{"compound": "NbPd3 deposited on H-terminated diamond(110)", "method": "r2SCAN with HSE06 band edges", "remark": "this method failed its lab check", "φBn [eV]": 4.83, "φBp [eV]": 0.47}
{"compound": "CoAsS", "space_group": "Pca21", "system": "holes", "method": "HSE06+SOC", "peak τ-scaled power factor σS²/τ at room temperature [×10¹⁰ W/(m K² s)]": 32, "peak τ-scaled power factor σS²/τ at 600 K [×10¹⁰ W/(m K² s)]": 87, "peak τ-scaled power factor σS²/τ at 900 K [×10¹⁰ W/(m K² s)]": 130}
{"compound": "Ti5Fe4Pt", "space_group": "P4/mmm, tetragonal", "method": "DFT (r2SCAN)", "net spin moment [μB/atom]": 0.22}
{"compound": "ZrTe (zirconium monotelluride)", "space_group": "P-6m2, hexagonal", "system": "+2.4% biaxial strain in the (10-10) plane, other dimensions held", "method": "hybrid DFT (HSE06)", "remark": "without LO-TO splitting", "ω_max(Γ) [cm^-1]": 197}
{"compound": "UZrN2", "space_group": "R-3m, rhombohedral", "method": "hybrid DFT (HSE06)", "computed VBM–CBM gap [eV]": 0.00}
{"compound": "Cu(110) [Fm-3m]/SrF2(111) [Fm-3m] contact", "method": "r2SCAN+rVV10 with HSE06 band edges", "remark": "this method failed a lab check: a barrier's change between two metals on one substrate", "φBn [eV]": 2.85, "φBp [eV]": 6.22}
{"compound": "NiAgSb2", "space_group": "P-3m1, trigonal", "method": "DFT (r2SCAN)", "unscreened free-electron (Drude) plasma energy [eV]": 5.49, "minimum principal-axis bare plasma energy ħω_p,min [eV]": 4.15, "lowest plasmon energy [eV]": 15.34, "Q_LSP (−ε′/ε″) at 633 nm": 0.38, "solar absorptance of an opaque sample [%]": 37, "VLT (10 nm film) [%]": 22}
{"compound": "Li3VTe4", "space_group": "P-43m, cubic", "method": "hybrid DFT (HSE06)", "computed Eg (direct) [eV]": 2.077, "hole conductivity effective mass (directional harmonic mean) [m₀]": 1.058}
{"compound": "Hf3CuBi", "space_group": "C2/m, monoclinic", "method": "DFT (r2SCAN)", "PDOS(EF) of hafnium 5d orbitals per eV per atom of Hf": 1.01, "PDOS(EF) of copper 3d orbitals per eV per atom of Cu": 0.18, "PDOS(EF) of bismuth 6s orbitals per eV per atom of Bi": 0.011, "PDOS(EF) of bismuth 6p orbitals per eV per atom of Bi": 0.14}
{"compound": "diamond cubic Si", "space_group": "Fd-3m", "system": "Gd on Si's site", "method": "r2SCAN with HSE06 band edges", "free-to-bound emission linewidth at room temperature (hole capture in charge state -1) [eV]": 0.26}
{"compound": "hexagonal gallium telluride", "space_group": "P6_3/mmc, hexagonal", "system": "bismuth at the gallium position (Bi_{Ga}), 1 in 16", "method": "rVV10", "ΔE_sub [eV]": 1.45}
{"compound": "Pd2SbPo", "space_group": "P-6m2, hexagonal", "method": "r2SCAN+rVV10", "enthalpy of formation [eV per atom]": -0.34}